Computed values

Task: estimate the MS-B86bl result for sodium on the cobalt site in γ′-Co3Ta (site fraction 1/24).
Answer: spin polarisation near the Fermi level -5.83 %, net spin moment of the cell 5.131 μB and largest spin moment on one atom 0.801 μB

Task: estimate the r²SCAN+rVV10 result for Cr$_{3}$Pd (space group Pm$\bar{3}$n) (on the lattice of V3Pd).
Answer: spin polarisation near the Fermi level -22.17 % and largest spin moment on one atom 1.234 μB

Task: estimate the GGA-PBEsol result for TaNiCo4 (space group F-43m).
Answer: spin polarisation near the Fermi level -66.24 % and largest spin moment on one atom 0.968 μB